Computed values

Task: estimate the r²SCAN result for Ba4 Ga6 O12 S1 (space group I-43m).
Answer: √⟨u²⟩ per Cartesian component for Ba at 0 K 0.041 angstrom, √⟨u²⟩ per Cartesian component for Ga at 0 K 0.039 angstrom, √⟨u²⟩ per Cartesian component for O at 0 K 0.065 angstrom and √⟨u²⟩ per Cartesian component for S at 0 K 0.061 angstrom